Simulation summary

a-TaWGeO<sub>x</sub> (Ta:W:Ge = 56:25:19) by r2SCAN+rVV10 (remark: a learned potential made the glass) => Cahill minimum lattice thermal conductivity at 300 K 0.67 W m-1 K-1, high-temperature k<sub>min</sub> from the Cahill model 0.71 W m-1 K-1, longitudinal acoustic (LA) sound velocity v<sub>LA</sub> 3.63 km s⁻¹, transverse sound velocity v<sub>t</sub> 2.04 km s⁻¹
amorphous indium tin zinc oxide (In<sub>0.54</sub>Sn<sub>0.3</sub>Zn<sub>0.16</sub>O<sub>1.57</sub>) by r2SCAN+rVV10 (remark: a learned potential made the glass) => Cahill minimum lattice thermal conductivity at 300 K 0.91 W m-1 K-1, high-temperature k<sub>min</sub> from the Cahill model 1.0 W m-1 K-1, longitudinal acoustic (LA) sound velocity v<sub>LA</sub> 5.03 km s⁻¹, transverse sound velocity v<sub>t</sub> 2.54 km s⁻¹
a-TiNbAlLaO<sub>x</sub> (Ti:Nb:Al:La = 58:19:14:9) by r2SCAN+rVV10 (remark: a learned potential made the glass) => Cahill minimum lattice thermal conductivity at 300 K 1.1 W m-1 K-1, high-temperature k<sub>min</sub> from the Cahill model 1.3 W m-1 K-1, longitudinal acoustic (LA) sound velocity v<sub>LA</sub> 6.16 km s⁻¹, transverse sound velocity v<sub>t</sub> 3.22 km s⁻¹
non-crystalline SiCN:H (49 at.% Si, 12 at.% C, 15 at.% N and 24 at.% H, 2.322 g/cm3) by r2SCAN+rVV10 (remark: a learned potential made the glass) => Cahill minimum lattice thermal conductivity at 300 K 1.4 W m-1 K-1, high-temperature k<sub>min</sub> from the Cahill model 1.8 W m-1 K-1, longitudinal acoustic (LA) sound velocity v<sub>LA</sub> 7.94 km s⁻¹, transverse sound velocity v<sub>t</sub> 4.67 km s⁻¹
a-C<sub>7</sub>H<sub>3</sub> (2.675 g/cc) by r2SCAN+rVV10 (remark: a learned potential made the glass; the glass is under strong stress) => Cahill minimum lattice thermal conductivity at 300 K 2.0 W m-1 K-1, high-temperature k<sub>min</sub> from the Cahill model 5.8 W m-1 K-1, longitudinal acoustic (LA) sound velocity v<sub>LA</sub> 14.6 km s⁻¹, transverse sound velocity v<sub>t</sub> 8.76 km s⁻¹
amorphous Ge38As23Te39 by r2SCAN+rVV10 (remark: a learned potential made the glass; its conductivities tend to be high) => Cahill minimum lattice thermal conductivity at 300 K 0.32 W m-1 K-1, high-temperature k<sub>min</sub> from the Cahill model 0.33 W m-1 K-1, longitudinal acoustic (LA) sound velocity v<sub>LA</sub> 2.65 km s⁻¹, transverse sound velocity v<sub>t</sub> 1.46 km s⁻¹
a-Ge–As–Te (15 at.% Ge, 16 at.% As and 69 at.% Te) by r2SCAN+rVV10 (remark: a learned potential made the glass; its conductivities tend to be high) => Cahill minimum lattice thermal conductivity at 300 K 0.24 W m-1 K-1, high-temperature k<sub>min</sub> from the Cahill model 0.24 W m-1 K-1, longitudinal acoustic (LA) sound velocity v<sub>LA</sub> 2.18 km s⁻¹, transverse sound velocity v<sub>t</sub> 1.18 km s⁻¹
amorphous Hf84Zr16 oxide by r2SCAN+rVV10 (remark: a learned potential made the glass) => Cahill minimum lattice thermal conductivity at 300 K 0.93 W m-1 K-1, high-temperature k<sub>min</sub> from the Cahill model 1.0 W m-1 K-1, longitudinal acoustic (LA) sound velocity v<sub>LA</sub> 4.92 km s⁻¹, transverse sound velocity v<sub>t</sub> 2.52 km s⁻¹
amorphous Si33Ge17S50 by r2SCAN+rVV10 (remark: a learned potential made the glass; its conductivities tend to be high) => Cahill minimum lattice thermal conductivity at 300 K 0.47 W m-1 K-1, high-temperature k<sub>min</sub> from the Cahill model 0.49 W m-1 K-1, longitudinal acoustic (LA) sound velocity v<sub>LA</sub> 3.54 km s⁻¹, transverse sound velocity v<sub>t</sub> 2.07 km s⁻¹
a-ZnInSnWO<sub>x</sub> (Zn:In:Sn:W = 41:28:24:7) by r2SCAN+rVV10 (remark: a learned potential made the glass) => Cahill minimum lattice thermal conductivity at 300 K 0.84 W m-1 K-1, high-temperature k<sub>min</sub> from the Cahill model 0.92 W m-1 K-1, longitudinal acoustic (LA) sound velocity v<sub>LA</sub> 4.59 km s⁻¹, transverse sound velocity v<sub>t</sub> 2.26 km s⁻¹
a-In–As–Se–S (17 at.% In, 21 at.% As, 56 at.% Se and 6 at.% S) by r2SCAN+rVV10 (remark: a learned potential made the glass; its conductivities tend to be high) => Cahill minimum lattice thermal conductivity at 300 K 0.31 W m-1 K-1, high-temperature k<sub>min</sub> from the Cahill model 0.31 W m-1 K-1, longitudinal acoustic (LA) sound velocity v<sub>LA</sub> 2.51 km s⁻¹, transverse sound velocity v<sub>t</sub> 1.34 km s⁻¹